{"compound": "NaC₂S₂", "space_group": "C2/m", "method": "DFT-r2SCAN", "εs": 7.6}
{"compound": "CdMg4S2Se3", "space_group": "R3m", "method": "DFT-r2SCAN", "εs": 7.0}
{"compound": "NiP₂TeO₈", "space_group": "P-1", "method": "r2SCAN+U and HSE06", "εs": 8.2}
{"compound": "Ca₅B₃O₉F", "space_group": "Cm", "system": "uniaxial strain ε = -1.5% along [010]", "method": "DFT-PBEsol", "εs": 11.2}
{"compound": "δ-zinc dicyanoaurate", "method": "DFT-r2SCAN", "εs": 4.1}
{"compound": "KLaGeS₄", "space_group": "P2₁", "method": "r2SCAN and r2SCAN+rVV10", "εs": 10.4}
{"compound": "orthorhombic yttrium orthoaluminate", "method": "r2SCAN0", "εs": 15.8, "experiment": "static permittivity = 16 (orthorhombic, at 1 MHz)"}
{"compound": "CaSc2ZrO6", "space_group": "R3", "system": "at 2.5 GPa", "method": "r2SCAN+D3(BJ)", "εs": 16.4}
{"compound": "SrZnC2O6", "space_group": "R-3", "system": "-0.75% biaxial strain in the (10-10) plane", "method": "DFT-PBEsol", "εs": 12.3}
{"compound": "BaSr₂Tl₃S₃Cl₃", "space_group": "Cm", "system": "under biaxial strain of +1% in the (001) plane", "method": "DFT-r2SCAN", "εs": 10.4}
{"compound": "Ba₃Co(CN)₃", "space_group": "P6₃/m", "method": "DFT-r2SCAN", "εs": 13.9}
{"compound": "CsTiO₆I", "space_group": "P312", "method": "r2SCAN+D3(BJ)", "εs": 9.3}
{"compound": "Ga2V4O13", "space_group": "C2/m", "method": "r2SCAN+U", "εs": 46.6}
{"compound": "Y₄CuO₇", "space_group": "C2/m", "method": "r2SCAN and HSE06", "εs": 19.5}
{"compound": "Rb₂ZrCl₄Br₂", "space_group": "I4/mmm", "method": "DFT-PBEsol", "εs": 10.6}
{"compound": "La₃MnGaS₇", "space_group": "P6₃", "method": "r2SCAN and HSE06", "εs": 18.6}
{"compound": "Cu2ZnSiSe3S", "space_group": "Cm", "method": "r2SCANh", "εs": 9.4}
{"compound": "ordered In₀.₄Sc₀.₆N", "space_group": "R3m", "method": "DFT-PBEsol", "εs": 12.6}
{"compound": "ordered SrS₀.₂Se₀.₈", "space_group": "I4/mmm", "system": "pressure: 2 GPa", "method": "DFT-PBEsol", "εs": 11.0}
{"compound": "RbTlS₅", "space_group": "Cm", "method": "DFT-PBEsol", "εs": 10.3}
{"compound": "ErCrO₄", "space_group": "I4₁22", "method": "r2SCAN+U and HSE06", "εs": 13.8}
{"compound": "BaAgF₄", "space_group": "I4/mcm", "method": "r2SCAN and HSE06", "εs": 7.3}
{"compound": "BeO (beryllium oxide)", "space_group": "P4₂/mnm", "system": "uniaxial strain ε = +3% along [100]", "method": "DFT (LDA)", "εs": 6.8, "experiment": "unstrained BeO (wurtzite, P63mc): static permittivity = 6.5 (293 K, at 1 MHz)"}
{"compound": "CsAuF₄ (cesium tetrafluoroaurate)", "space_group": "Immm", "method": "DFT-r2SCAN", "εs": 5.2}